DFT results

1. orthorhombic CuBaSb₂Te₄ (space group Cmcm, orthorhombic): r2SCAN+rVV10 Ba-site V_zz -3.60 ×10²¹ V/m², asymmetry parameter of the electric field gradient at Ba 0.66, abs(C_Q) for Ba 20.5 MHz, highest-frequency Ba NQR line 11.0 MHz, Cu-site V_zz -2.75 ×10²¹ V/m², asymmetry parameter of the electric field gradient at Cu 0.12
2. CdI2-type HfSe₂, under 3 GPa pressure: PET-OMat-S+D3(BJ) (machine-learned potential) cell volume per atom 23 A^3/atom
3. rhombohedral CuAg₃O₂ (space group R-3m, rhombohedral): r2SCAN shifted to the HSE06 gap zero-frequency electronic refractive index 2.48, ε_inf 6.13, real refractive index (589 nm) 2.68, birefringence Δn at long wavelengths 0.009, birefringence Δn at 589 nm 0.072, photon energy hν at the 1 per micron onset of direct absorption 1.92 eV
4. tetragonal In₄GeBi₂S (space group I-42m, tetragonal): PET-MAD-S 1.6 (machine-learned potential) bulk elastic modulus 42 GPa
5. monoclinic C₁₄H₁₄INO (space group P2₁, monoclinic): r2SCAN+rVV10 C 2p PDOS per atom integrated over occupied states 2.8, C 2p-band center vs. VBM (occupied states) -5.11 eV, H 1s PDOS per atom integrated over occupied states 0.7, H 1s-band center vs. VBM (occupied states) -5.89 eV, O 2p PDOS per atom integrated over occupied states 4.6, O 2p-band center vs. VBM (occupied states) -4.45 eV
6. cubic Rh₄La₃Ge₄ (space group I-43m, cubic): DFT (r2SCAN) local magnetic moment on La 0.07 μB, local magnetic moment on Rh 0.12 μB
7. monoclinic Os₃IrK₂O₁₂ (space group C2, monoclinic): hybrid DFT (HSE06) calculated smallest valence-to-conduction band separation at the same k-point 0.18 eV
8. tetragonal TaTi₅Sb₂ (space group P-4m2, tetragonal), under uniaxial strain of +1% in the [001] direction: DFT (PBEsol) (remark: doubtful: the average over energy may be far from the value at the Fermi level itself, and can even change the other way) mean density of states in a window of roughly ±0.2 eV centred on E_F 1.547 states/eV per atom
9. orthorhombic NbGaO₃ (space group Pca2₁, orthorhombic): DFT (r2SCAN) formation energy -2.4 eV per atom
10. orthorhombic In₂GaBBi₂Sb₂ (space group Pmm2, orthorhombic): DFT (r2SCAN) formation energy 0.1 eV per atom
11. CuAl2-type In₂Ag: AM05 (remark: doubtful: the k-mesh, or the interpolation on it, may be too coarse) mean density of states in a window of roughly ±0.4 eV centred on E_F 0.359 states/eV per atom
12. cubic Mo₅Ta₃ (space group Im-3m, cubic): vdW-DF3-opt1 (remark: doubtful: it includes the strain energy of another functional's geometry) formation energy -0.2 eV per atom
13. Ba3Pt4As4 (space group Immm): DFT (r2SCAN) bare intraband plasma frequency ħω_p 3.37 eV, minimum principal-axis bare plasma energy ħω_p,min 2.11 eV, first (lowest) plasmon energy 12.34 eV, plasmonic quality factor −ε_1/ε_2 at 633 nm 0.18, solar energy absorption of an opaque layer 50 %, T_vis of a 10 nm film 42 %
14. monoclinic TlGaSe₂O₈ (space group C2/m, monoclinic): DFT (r2SCAN) B 30.2 GPa
15. InSbTe3 (space group R3m), electrons: HSE06+SOC maximum S²σ/τ at 300 K for abs(S) ≥ 100 μV/K 19 ×10¹⁰ W/(m K² s)
16. monoclinic PdCa₂Si (space group P2₁/m, monoclinic): DFT (r2SCAN) bulk elastic modulus 49 GPa
17. TbInO3 (space group P63cm): DFT (PBE) formation energy -2.6 eV per atom
18. Nb₃S₄ (10-10)/OsAl₂ (001) stack: r2SCAN+rVV10 shortest interatomic distance across the interface 2.34 Å, interface dipole (ID) 0.344 eV
19. monoclinic TiPbO₃ (space group P2₁/m, monoclinic): r2SCAN+rVV10 formation energy -2.5 eV per atom [measured: TiPbO3 (macedonite, P4mm): formation enthalpy -1198.7 kJ/mol (298.15 K)]
20. antiperovskite Mn3PdN (space group Pm-3m): DFT (r2SCAN) average linear coefficient of thermal expansion (CTE) at 1000 K 13.5 10⁻⁶/K, average linear coefficient of thermal expansion (CTE) at 1300 K 13.5 10⁻⁶/K
21. tetragonal Al₃AuY (space group I4mm, tetragonal): PBEsol+SOC ρ(300 K) 18 μΩ-cm
22. SrGaAlS4 (space group P4/nbm), (100) surface, 11.0 Å film: LAK surface electron affinity (EA) 3.2 eV
23. orthorhombic PuNa₂Br₆ (space group Pnnm, orthorhombic): hybrid DFT (HSE06) calculated smallest valence-to-conduction band separation at the same k-point 2.17 eV
24. hexagonal SnCuZr (space group P6₃mc, hexagonal): hybrid DFT (HSE06) formation energy -0.5 eV per atom
25. cubic GaRhRuTi (space group F-43m, cubic): DFT (r2SCAN) one-dimensional rms displacement of Ti atoms at 298 K 0.060 Å, one-dimensional rms displacement of Ru atoms at 298 K 0.054 Å, one-dimensional rms displacement of Rh atoms at 298 K 0.056 Å, one-dimensional rms displacement of Ga atoms at 298 K 0.063 Å
26. rhombohedral Al₂ZnPd₄La (space group R-3m, rhombohedral): DFT (r2SCAN) La 5d PDOS per atom integrated over occupied states 2.0, normalized first moment of the occupied La 5d projected density of states about E_F -2.01 eV, La 4f PDOS per atom integrated over occupied states 0.2, normalized first moment of the occupied La 4f projected density of states about E_F -1.90 eV, Pd 4d PDOS per atom integrated over occupied states 9.4, normalized first moment of the occupied Pd 4d projected density of states about E_F -3.61 eV
27. hexagonal Rh₃RuNi₃ (space group P6₃/m, hexagonal): DFT (r2SCAN) total magnetic moment per atom 0.5 Bohr magnetons per atom
28. monoclinic MgGeO₃ (space group P2₁/m, monoclinic): HSE06+D3 lowest q = 0 optical phonon frequency ν_opt (minus sign if imaginary) 88.99 cm^-1
29. ZnTe, Geᵢ diffusion, q=+2: DFT (r2SCAN) three-dimensional migration energy 1.29 eV
30. Cd2TeSe (space group P-4m2), (100) surface, ending in half a plane of CdTe over CdSe: r2SCAN+rVV10 tensile surface stress τ averaged over in-plane directions 0.2 N/m
31. triclinic C₁₂H₁₀Cl₂HgN₂O₄ (space group P-1, triclinic): r2SCAN and r2SCAN+rVV10 ε_s 5
32. orthorhombic NiCu₈Ca₇O₁₆ (space group Fmm2, orthorhombic): hybrid DFT (HSE06) total magnetic moment per atom 0.0 Bohr magnetons per atom